Computed values

La$_{5}$In$_{2}$Sn$_{2}$ (space group Cmce, No. 64) by r²SCAN -> site-projected magnetic moment of In 0.07 μ_B
Ti$_{3}$Mn$_{2}$Ir (space group P4/mmm, No. 123) by r²SCAN -> site-projected magnetic moment of Mn 1.10 μ_B, site-projected magnetic moment of Ir 0.04 μ_B
Na$_{4}$Np$_{3}$TaN$_{8}$ (space group R$\bar{3}$m, No. 166) by r²SCAN -> site-projected magnetic moment of Np 1.95 μ_B
Ni4AmO8 (space group C2/m) by r2SCAN+U -> site-projected magnetic moment of Am 4.83 μ_B
Fe$_{6}$Si$_{2}$B (space group P$\bar{6}$2m, No. 189) by r²SCAN -> site-projected magnetic moment of Si -0.10 μ_B, site-projected magnetic moment of B -0.18 μ_B
LaY$_{2}$In (space group I$\bar{4}$m2, No. 119) by r²SCAN -> site-projected magnetic moment of La 0.35 μ_B, site-projected magnetic moment of In -0.05 μ_B
Cu3AmS3 (space group P-31m) by r²SCAN -> site-projected magnetic moment of Cu -0.08 μ_B, site-projected magnetic moment of Am 6.06 μ_B, site-projected magnetic moment of S -0.08 μ_B
EuOs4B4 (space group P42/n) by r²SCAN -> site-projected magnetic moment of Eu 6.55 μ_B, site-projected magnetic moment of Os -0.16 μ_B
Fr2MnFe(CN)6 (space group Fm-3m) by r²SCAN -> site-projected magnetic moment of Mn 4.23 μ_B, site-projected magnetic moment of Fe 0.06 μ_B
PaHCl$_{2}$ (space group P6$_{3}$/mmc, No. 194) by r2SCAN+rVV10 -> site-projected magnetic moment of Pa 1.16 μ_B, site-projected magnetic moment of H 0.04 μ_B
La$_{2}$CrSbO$_{7}$ (space group Imma, No. 74) by r2SCAN+U -> site-projected magnetic moment of Cr 2.53 μ_B
La3YMg4 (space group P4/mmm) by r²SCAN -> site-projected magnetic moment of Y -0.08 μ_B
Ta$_{4}$MoOSe$_{9}$ (space group R3m, No. 160) by r2SCAN+rVV10 -> site-projected magnetic moment of O -0.10 μ_B
Bi$_{6}$CoO$_{8}$(SO$_{4}$)$_{2}$ (space group C2, No. 5) by r2SCAN+U -> site-projected magnetic moment of Co 2.51 μ_B
brannerite UTi$_{2}$O$_{6}$ by r2SCAN+U -> site-projected magnetic moment of U 1.68 μ_B
CdMnPuO$_{6}$ (space group P$\bar{3}$1c, No. 163) by r2SCAN+U -> site-projected magnetic moment of Mn 2.60 μ_B, site-projected magnetic moment of Pu 2.24 μ_B, site-projected magnetic moment of O -0.10 μ_B